Simulation summary

According to DFT (r2SCAN), Sc3PdCu2In3 [P-62m] has an occupation n_5s per In atom of 1.2, a barycentre of the filled part of the In 5s band referenced to the Fermi energy of -6.04 eV, an occupation n_5p per In atom of 2.6 and a barycentre of the filled part of the In 5p band referenced to the Fermi energy of -2.57 eV.
According to r²SCAN+U, CdPuF5 [C2/c] has an occupation n_2p per F atom of 5.6 and a barycentre of the filled part of the F 2p band referenced to the valence band edge E_v of -5.14 eV.
According to DFT (r2SCAN), Na2MgPaS4 [P2/m] has an occupation n_6d per Pa atom of 2.7, an occupation n_5f per Pa atom of 1.7, a barycentre of the filled part of the Pa 5f band referenced to the valence band edge E_v of -2.40 eV, an occupation n_3p per S atom of 4.9 and a barycentre of the filled part of the S 3p band referenced to the valence band edge E_v of -4.06 eV.
According to r²SCAN+rVV10, RbCaZnCl5 [C2/c] has an occupation n_4p per Rb atom of 6.0, a barycentre of the filled part of the Rb 4p band referenced to the valence band edge E_v of -8.12 eV, an occupation n_3d per Zn atom of 10, a barycentre of the filled part of the Zn 3d band referenced to the valence band edge E_v of -4.65 eV, an occupation n_3p per Cl atom of 5.7 and a barycentre of the filled part of the Cl 3p band referenced to the valence band edge E_v of -1.00 eV.
At the r²SCAN+rVV10 level, BaCaSe2 [R-3m] shows an occupation n_5p per Ba atom of 6.0, a barycentre of the filled part of the Ba 5p band referenced to the valence band edge E_v of -12.08 eV, an occupation n_4p per Se atom of 5.4 and a barycentre of the filled part of the Se 4p band referenced to the valence band edge E_v of -1.21 eV.
According to DFT (r2SCAN), TmAl [Pbcm] has an occupation n_5d per Tm atom of 2.1, a barycentre of the filled part of the Tm 5d band referenced to the Fermi energy of -1.76 eV, an occupation n_3p per Al atom of 2.3 and a barycentre of the filled part of the Al 3p band referenced to the Fermi energy of -2.49 eV.
According to DFT (r2SCAN), SmCuPb [P63mc] has an occupation n_6p per Pb atom of 3.2 and a barycentre of the filled part of the Pb 6p band referenced to the Fermi energy of -2.51 eV.
At the DFT (r2SCAN) level, LiV2B6 [P6/mmm] shows an occupation n_3d per V atom of 3.8, a barycentre of the filled part of the V 3d band referenced to the Fermi energy of -2.98 eV, an occupation n_2p per B atom of 2.6 and a barycentre of the filled part of the B 2p band referenced to the Fermi energy of -4.98 eV.